Calculated properties

1. delafossite CuAlO2 (R-3m): rigid-ion Morse (force field) lowest zone-center optical phonon frequency (negative if imaginary) -83.14 cm⁻¹
2. LiBiS2 (Fd-3m): DFT-HSE06 clamped-ion dielectric permittivity ε(∞) 8.44, lowest optical phonon frequency at Γ 35 cm⁻¹, highest Γ-point phonon frequency including LO–TO splitting 310 cm⁻¹, mean wavenumber of the polar vibrational modes 39 cm⁻¹
3. MnMoCl6 (C2): DFT-r2SCAN calculated band gap E_g 0.07 eV
4. TaTiMo2 (P2/m): EAM (force field) G_Hill 84.21 GPa, Young's modulus E in the Hill approximation 221.0 GPa, Hill-averaged Poisson ratio 0.312, longitudinal wave speed c_L in a polycrystal 5.405 km s⁻¹, transverse wave speed c_T in a polycrystalline solid 2.826 km s⁻¹, θ_D from the mean sound velocity 369.2 K
5. SrRh6As4 (P-6m2): r²SCAN with spin-orbit coupling average spin splitting at the Fermi level (r2SCAN) 18 meV
6. Cu3O4 (P21/c): DFT-PBE ΔE_f -0.48 eV atom⁻¹
7. SbAsCl2F6 (Pmmn): r²SCAN+D4 V/N 18.7 Å³ per atom
8. SrGdMnO4 (I4mm), double counting: following, kelvin: 600: PBEsol+DMFT at 600 K magnetic-ion character at the poorer band edge in DMFT, set to 0 if gapless or if a wide band determines the gap 60 %